We ran DFT-r2SCAN on TmTi31C32 (C2/m) and found that its unit cell volume is 1315 Å³ and its number of formula units Z is 2. We ran DFT-PBE on CaTb2Mg2 (I4/mmm) and found that its unit cell volume (10 atoms) is 298.4 Å³. When BiAg3 (Pmm2) is calculated with DFT-PBEsol, the unit cell volume (4 atoms) is 79.83 Å³. When Sn2Hf3S8 (C2/m) is calculated with DFT-r2SCAN, the unit cell volume (26 atoms) is 647.4 Å³. We ran DFT-PBEsol on GaSb11 (Cm) and found that its unit cell volume is 685.9 Å³ and its number of formula units Z is 2. When Cd2SiO4 (I-42m) is calculated with DFT (LDA), the unit cell volume is 205.5 Å³ and the number of atoms in the cell is 14. We ran DFT-HSE06 on CSi3 (P2/m) and found that its unit cell volume is 119.2 Å³ and its number of formula units Z is 2. When Ge2Si2O7 (C2/c) is calculated with DFT-r2SCAN, the unit cell volume is 514.4 Å³ and the number of atoms in the cell is 44. When NbHfMgC (P2/m) is calculated with MACE-MPA-0 (machine-learned potential), the unit cell volume (Z = 2) is 137.7 Å³. We ran DFT-PBEsol on antiperovskite AuK3O and found that its unit cell volume (5 atoms) is 141.0 Å³ and its volume per atom is 28.20 Å³. When CaCsSbCl6 (P312) is calculated with DFT-HSE06, the unit cell volume is 335.4 Å³ and the number of atoms in the cell is 9. We ran MACE-MPA-0 (machine-learned potential) on PdPtRhCr (P4mm) and found that its unit cell volume is 57.44 Å³ and its number of atoms in the cell is 4. We ran AM05 on AlGa2InAs4 (Amm2) and found that its unit cell volume (16 atoms) is 387.1 Å³. When AcRu2Si2 (I4/mmm) is calculated with DFT-PBE, the unit cell volume (10 atoms) is 190.1 Å³ and the volume per atom is 19.01 Å³. When Nb3Ta3AsP5 (Cm) is calculated with PET-OMat-S (machine-learned potential), the unit cell volume (24 atoms) is 391.4 Å³. When MoHg2O4 (P2/c) is calculated with r2SCAN+rVV10, the unit cell volume (Z = 2) is 226.2 Å³ and the volume per atom is 16.16 Å³.